| compound | symmetry | method | result |
|---|---|---|---|
| Cs3K2AgBi2 | #166 | r2SCAN+rVV10 | Cs 5p electron count per atom (filled states) 6.0; DOS-weighted average of E − E_VBM over occupied Cs 5p states -9.91 eV; K 3p electron count per atom (filled states) 6.0; DOS-weighted average of E − E_VBM over occupied K 3p states -14.90 eV; Ag 4d electron count per atom (filled states) 9.9; DOS-weighted average of E − E_VBM over occupied Ag 4d states -4.06 eV |
| Mg2Ru2Ga | P4/mbm | r²SCAN | Ru 4d electron count per atom (filled states) 7.7; ruthenium 4d band centre (filled states only, Fermi level at zero) -2.16 eV; Ga 4s electron count per atom (filled states) 1.3; gallium 4s band centre (filled states only, Fermi level at zero) -6.66 eV; Ga 4p electron count per atom (filled states) 2.5; gallium 4p band centre (filled states only, Fermi level at zero) -2.89 eV |